DFT results

When rhombohedral Nb₃V₈Pt (space group R3m, No. 160) is calculated with DFT (r2SCAN), the worst-axis ρ0λ is 16.7 ×10⁻¹⁶ Ω m².

When orthorhombic FeAsO₄ (space group Pbcn, No. 60) is calculated with r2SCAN+U, the bulk modulus B is 199 GPa.

We ran DFT (r2SCAN) on a pair made of Cd substituting for Ga and a missing Ga atom in wurtzite GaN (space group P6₃mc, No. 186) (remark: Cd_Ga–v_Ga(+1) can rearrange into a lower defect; the host may rearrange around Cd_Ga–v_Ga(+1); Cd_Ga–v_Ga can rearrange into a lower defect) and found that its binding energy of the complex for (Cd(Ga)-V(Ga))[+1] formed from Cd(Ga)[0] + V(Ga)[+1] (> 0 is attractive) is 1.05 eV.

We ran PET-MAD-S 1.6 (machine-learned potential) on orthorhombic Li₂CaCl₂Br₂ (space group Cmmm, No. 65) and found that its lowest zone-center optical phonon frequency (negative if imaginary) is -113.3 cm-1.

We ran r2SCAN shifted to the HSE06 gap on orthorhombic RbNaNiP₂ (space group Cmcm, No. 63) and found that its RI (long-wavelength limit) is 2.75, its optical permittivity ε_opt is 7.59, its optical constant n at 589 nm is 3.61, its zero-frequency electronic birefringence Δn(0) is 0.515, its optical anisotropy Δn (589 nm) is 1.520 and its direct absorption edge (α = 1 μm⁻¹) is 1.94 eV.

When orthorhombic Lu₂GeO₅ (space group Pnma, No. 62) (calculated at 300 K) is calculated with DFT (r2SCAN), the intragrain lattice thermal conductivity along a for a grain size of 100 nm is 3.5 W m⁻¹ K⁻¹, the intragrain lattice thermal conductivity along b for a grain size of 100 nm is 6.7 W m⁻¹ K⁻¹ and the c-axis lattice thermal conductivity of a single 100 nm grain is 3.6 W m⁻¹ K⁻¹.

When LiCu8 (space group I4/mmm) is calculated with hybrid DFT (HSE06), the calculated band gap is 0.00 eV.

We ran DFT (r2SCAN) on NaErO2 (space group C2/c) and found that its static relative permittivity is 14.6.

We ran v2-sregTM on hexagonal ordered GaTe₀.₅S₀.₅ (space group P6₃mc, No. 186) and found that its direction-averaged hole mass mh (harmonic mean) is 0.290 m_0.

When monoclinic HfS₂Br₂ (space group C2/m, No. 12) is calculated with HSE06+D3, the theoretical density is 5.009 g/cm³, the average distance from each atom to its closest neighbor is 2.404 Å, the a-axis length is 6.694 Å, the length of lattice vector b is 11.95 Å, the cell length c is 7.141 Å and the interaxial angle β in the conventional cell is 110.9 °.

We ran hybrid DFT (HSE06) on tetragonal AgInCl₄ (space group P4̄2c, No. 112) and found that its calculated band gap is 3.79 eV.

We ran r2SCAN+rVV10 on triclinic Li₂SnSe₃·7H₂O (space group P1̄, No. 2) and found that its 1s orbital population per H atom (occupied states) is 0.4, its band center ε_1s − E_VBM of occupied H states is -7.93 eV, its 4p orbital population per Se atom (occupied states) is 4.7 and its band center ε_4p − E_VBM of occupied Se states is -1.15 eV.